DFT results

Q: What does r2SCAN+rVV10 with HSE06 band edges give for P$\bar{3}$m1 SrMg$_2$As$_2$ (0001) on top of Pmn2$_1$ Cu$_2$CdGeS$_4$ (010)?
A: The ΔE$_v$ (SrMg$_2$As$_2$ relative to Cu$_2$CdGeS$_4$) is 1.24 eV and the ΔE$_c$ (SrMg$_2$As$_2$ relative to Cu$_2$CdGeS$_4$) is 1.40 eV.

Task: estimate the r2SCAN+rVV10 with HSE06 band edges result for Pnma GdAlO$_3$ (001) on top of Pnma GeS (001), lattice match 2 (remark: 4f levels left out).
Answer: ΔE$_v$ (GdAlO$_3$ relative to GeS) -2.64 eV and ΔE$_c$ (GdAlO$_3$ relative to GeS) 2.51 eV

Q: What does r2SCAN+rVV10 with HSE06 band edges give for Pnma LaYO$_3$ (100) on top of Immm RbO (001)?
A: The ΔE$_v$ (LaYO$_3$ relative to RbO) is -3.38 eV and the ΔE$_c$ (LaYO$_3$ relative to RbO) is -0.527 eV.

Task: estimate the r2SCAN+rVV10 with HSE06 band edges result for Pn$\bar{3}$m Cu$_2$O (110) on top of R$\bar{3}$m Ca$_2$PI (10$\bar{1}$4).
Answer: ΔE$_v$ (Cu$_2$O relative to Ca$_2$PI) -0.07 eV and ΔE$_c$ (Cu$_2$O relative to Ca$_2$PI) -0.45 eV